Simulation summary

| Crystal | Symmetry | Functional | Result | measured |
|---|---|---|---|---|
| orthorhombic ruthenium sesquisilicide | - | DFT-r2SCAN | electron density of states mass 1.7 m_e; effective density of conduction states at 300 K 5.5e+19 per cm³; distance to the next conduction band 0.00 eV; hole mass 0.30 m_e; hole density of states mass 0.34 m_e; effective density of valence states at 300 K 5e+18 per cm³ | hole mass 7.5 m_e (orthorhombic, derived from temperature dependence of transport, Hall mobility and Seebeck) |
| copper magnesium tin sulfide | I-42m, No. 121 | DFT-r2SCAN | electron density of states mass 0.18 m_e; effective density of conduction states at 300 K 1.9e+18 per cm³; distance to the next conduction band 1.52 eV; hole mass 0.97 m_e; hole density of states mass 2.0 m_e; effective density of valence states at 300 K 7.1e+19 per cm³ | - |
| CsNbB2O6 | Pmn2_1, No. 31 | DFT-r2SCAN | electron density of states mass 1.1 m_e; effective density of conduction states at 300 K 2.9e+19 per cm³; distance to the next conduction band 0.22 eV; hole mass 2.4 m_e; hole density of states mass 4.5 m_e; effective density of valence states at 300 K 2.4e+20 per cm³ | - |
| C16H20O2 | P-1, No. 2 | r²SCAN+rVV10 | electron density of states mass 9.0 m_e; effective density of conduction states at 300 K 6.8e+20 per cm³; distance to the next conduction band 0.43 eV; hole mass 4.5 m_e; hole density of states mass 4.7 m_e; effective density of valence states at 300 K 2.6e+20 per cm³ | - |
| HfI2Cl2 | P2/c, No. 13 | r²SCAN+rVV10 | electron density of states mass 4.2 m_e; effective density of conduction states at 300 K 2.1e+20 per cm³; distance to the next conduction band 0.00 eV; hole mass 2.0 m_e; hole density of states mass 8.3 m_e; effective density of valence states at 300 K 6e+20 per cm³ | - |
| C2H6MnO6P2 | P-1, No. 2 | r²SCAN+rVV10 | electron density of states mass 9.5 m_e; effective density of conduction states at 300 K 7.3e+20 per cm³; distance to the next conduction band of its spin 0.01 eV; distance to the conduction bottom of the other spin 0.10 eV; hole mass 5.7 m_e; hole density of states mass 4.5 m_e | - |
| C18H13BrSe | P-1, No. 2 | r²SCAN+rVV10 | electron density of states mass 11 m_e; effective density of conduction states at 300 K 9.1e+20 per cm³; distance to the next conduction band 0.00 eV; hole mass 20 m_e; hole density of states mass 13 m_e; effective density of valence states at 300 K 1.2e+21 per cm³ | - |
| silver bismuth tungstate | C2/m, No. 12 | DFT-r2SCAN | electron density of states mass 3.5 m_e; effective density of conduction states at 300 K 1.6e+20 per cm³; distance to the next conduction band 0.01 eV; hole mass 5.0 m_e; hole density of states mass 6.9 m_e; effective density of valence states at 300 K 4.6e+20 per cm³ | - |
| K3Sc2CrSe6 | C2/m | r²SCAN+rVV10 | electron density of states mass 4.7 m_e; effective density of conduction states at 300 K 2.5e+20 per cm³; distance to the next conduction band of its spin 0.00 eV; distance to the conduction bottom of the other spin 0.23 eV; hole mass 0.74 m_e; hole density of states mass 1.0 m_e | - |
| zirconyl sulfate | Pnma, No. 62 | DFT-r2SCAN | electron density of states mass 2.5 m_e; effective density of conduction states at 300 K 1e+20 per cm³; distance to the next conduction band 0.00 eV; hole mass 1.9 m_e; hole density of states mass 7.9 m_e; effective density of valence states at 300 K 5.5e+20 per cm³ | - |
| LaB2O4F | Pbca | DFT-r2SCAN | electron density of states mass 28 m_e; effective density of conduction states at 300 K 3.8e+21 per cm³; distance to the next conduction band 0.00 eV; hole mass 4.1 m_e; hole density of states mass 5.1 m_e; effective density of valence states at 300 K 2.9e+20 per cm³ | - |
| TlBeGaBr4 | P2_1/m, No. 11 | r²SCAN+rVV10 | electron density of states mass 0.90 m_e; effective density of conduction states at 300 K 2.1e+19 per cm³; distance to the next conduction band 0.14 eV; hole mass 1.3 m_e; hole density of states mass 1.7 m_e; effective density of valence states at 300 K 5.7e+19 per cm³ | - |